Computed values

ordered Zn₂Sb₀.₅As₀.₅ (P4mm, no. 99) | PBE | volume of the unit cell 118.5 Å³ | number of atoms in the cell 6 | volume per atom 19.74 Å³
MgZrNi₄ (F4̄3m, no. 216) | LAK | unit cell volume 329.6 Å³ | number of formula units Z 4 | volume per atom 13.73 Å³
Hf₂ZrTaO₈ (Pmm2, no. 25) | PBEsol | cell volume V 129.4 Å³ | number of formula units Z 1
WAl2 (Fm-3m) | revPBE | volume of the unit cell 231.6 Å³ | number of atoms in the cell 12
H₄ScNF₄ (I4/mcm, no. 140) | PBE+D3(BJ) | volume of the unit cell (40 atoms) 409.3 Å³
CaPdAuSi₂ (I4̄m2, no. 119) | r2SCAN | unit cell volume (Z = 2) 180.6 Å³
KAgO (P4/nmm) | rVV10 | volume of the conventional unit cell (6 atoms) 106.7 Å³
ordered ReSe₀.₅Te₁.₅ (Imm2, no. 44) | rev-vdW-DF2 | cell volume 578.1 Å³ | number of atoms in the cell 24
NaAuC₂N₂ (R3̄, no. 148) | SevenNet-0 (machine-learned potential) | volume of the unit cell (hexagonal axes) 1005 Å³ | number of atoms in the cell 54 | volume per atom 18.61 Å³
Sc₃MgGa₂ (P4/mmm, no. 123) | r2SCAN | conventional cell volume (Z = 1) 119.7 Å³ | volume per atom 19.95 Å³
MoPt (Pmma) | PET-MAD-S 1.6 (machine-learned potential) | volume of the unit cell 60.44 Å³ | number of atoms in the cell 4
AgAl₇ (Pmmm, no. 47) | MACE-MPA-0 (machine-learned potential) | cell volume V 132.7 Å³ | number of formula units Z 1